Simulation summary

[r2SCAN + spin-orbit coupling] ZnSeO₃·H₂O in P2₁/c, mobile electrons: S (600 K, doping 1e+18 cm⁻³) = -797 μV K⁻¹, S (600 K, doping 1e+19 cm⁻³) = -599 μV K⁻¹, S (600 K, doping 1e+20 cm⁻³) = -401 μV K⁻¹, S (600 K, doping 1e+21 cm⁻³) = -204 μV K⁻¹
[r2SCAN + spin-orbit coupling] RuLuSr₂O₆ double perovskite: magnetocrystalline anisotropy energy per unit volume = 0.12 MJ/m³, magnetic anisotropy energy (MAE) = 0.10 meV per magnetic atom
[PBEsol] Hf4CN in I41md: rigidity modulus = 105 GPa, E = 266 GPa
[r2SCAN with HSE06 band edges] calcium metagermanate in I4₁/a, Li at the Ca position (Li(Ca)), site 8c at 0 0 0, in the growth that favours it most: E_f(q = +3, E_F = E_VBM) = 0.32 eV, E_f(q = +2, E_F = E_VBM) = 0.81 eV, E_f(q = 0, E_F = E_VBM) = 1.80 eV, E_f(q = -1, E_F = E_VBM) = 3.33 eV
[r2SCAN shifted to the HSE06 gap] SrY2TiN4 in Cmcm: refractive index n along [100] at λ = 589 nm = 2.70, refractive index n_b at 589 nm = 2.70, RI at 589 nm (along c) = 2.77
[r²SCAN] InWO₄ in P-3m1: calculated E_g^dir = 4.003 eV
[r²SCAN] RuReSc₂(100) in Fm-3m: surface energy γ = 1.48 J m⁻²
[r2SCAN with HSE06 band edges] Ti₂In₂O₇ in C2/m, Mg at the In position (Mg(In)): unpaired-electron count n_unp at a net charge of +2 = 1, unpaired-electron count n_unp at a net charge of +1 = 0.00, unpaired-electron count n_unp at a net charge of 0 = 1, unpaired-electron count n_unp at a net charge of -1 = 0.00